First-principles data

CaVF5 [C2/c] by r2SCAN+U => ΔE_hull 0.0 meV/atom, mass density 3.04 g/cm3